DFT results

formula & space group & method & result \\
\hline
Ni$_2$SiGe & Pmc2$_1$ & SevenNet-0 (machine-learned potential) & volume of the unit cell 103.4 Å³; number of formula units Z 2 \\
IrRu$_5$W$_2$ & Amm2 & r2SCAN & unit cell volume 225.6 Å³; number of atoms in the cell 16 \\